Simulation summary

| Compound | Symmetry | experiment | Method | Result |
|---|---|---|---|---|
| face-centered cubic platinum (Pt) | - | cohesive energy 5.863 eV per atom, Sommerfeld coefficient 6.7 mJ/(mol K²) (calorimetry), density 21.4 g/cm³ (at STP) | DFT-r2SCAN | energy above the convex hull 0.0 meV atom⁻¹; crystal binding energy relative to isolated atoms 5.68 eV atom⁻¹; Sommerfeld parameter γ from the bare DOS at EF 4.52 mJ/(mol K²); ρ 21.18 g/cm3; density of states at the Fermi energy including spin-orbit interaction 1.69 per eV per atom |
| tetragonal AsPt5Zn | No. 123 | - | DFT-r2SCAN | energy above the convex hull 0.0 meV atom⁻¹; crystal binding energy relative to isolated atoms 5.03 eV atom⁻¹; total density of states (TDOS) at EF 0.46 per eV per atom; Sommerfeld parameter γ from the bare DOS at EF 7.56 mJ/(mol K²); ρ 16.9 g/cm3; ΔEf with SOC -0.315 eV atom⁻¹ |
| Cu7Ag3 | P4/mmm | - | DFT-r2SCAN | energy above the convex hull 50 meV atom⁻¹; crystal binding energy relative to isolated atoms 3.54 eV atom⁻¹; total density of states (TDOS) at EF 0.30 per eV per atom; Sommerfeld parameter γ from the bare DOS at EF 7.0 mJ/(mol K²); ρ 9.65 g/cm3 |
| monoclinic Fe2InPt8 | No. 12 | - | DFT-r2SCAN | energy above the convex hull 55 meV atom⁻¹; crystal binding energy relative to isolated atoms 5.50 eV atom⁻¹; total density of states (TDOS) at EF 0.63 per eV per atom; Sommerfeld parameter γ from the bare DOS at EF 16.4 mJ/(mol K²); ρ 17.69 g/cm3; ΔEf with SOC -0.278 eV atom⁻¹ |
| orthorhombic CaGe4Ir2Y | No. 71 | - | DFT-r2SCAN | energy above the convex hull 28 meV atom⁻¹; crystal binding energy relative to isolated atoms 5.24 eV atom⁻¹; total density of states (TDOS) at EF 0.31 per eV per atom; Sommerfeld parameter γ from the bare DOS at EF 5.84 mJ/(mol K²); ρ 8.81 g/cm3; ΔEf with SOC -0.739 eV atom⁻¹ |
| tetragonal Nb4NiRh4 | No. 139 | - | DFT-r2SCAN | energy above the convex hull 53 meV atom⁻¹; crystal binding energy relative to isolated atoms 6.18 eV atom⁻¹; total density of states (TDOS) at EF 0.99 per eV per atom; Sommerfeld parameter γ from the bare DOS at EF 21.06 mJ/(mol K²); ρ 10.24 g/cm3 |
| cubic Co4SnU | No. 216 | - | DFT-r2SCAN | energy above the convex hull 98 meV atom⁻¹; crystal binding energy relative to isolated atoms 4.61 eV atom⁻¹; total density of states (TDOS) at EF 1.23 per eV per atom; Sommerfeld parameter γ from the bare DOS at EF 17.46 mJ/(mol K²); ρ 11.23 g/cm3; ΔEf with SOC -0.030 eV atom⁻¹ |
| tetragonal GaPt6Zr | No. 123 | - | DFT-r2SCAN | energy above the convex hull 0.0 meV atom⁻¹; crystal binding energy relative to isolated atoms 6.13 eV atom⁻¹; total density of states (TDOS) at EF 0.50 per eV per atom; Sommerfeld parameter γ from the bare DOS at EF 9.44 mJ/(mol K²); ρ 17.7 g/cm3; ΔEf with SOC -0.773 eV atom⁻¹ |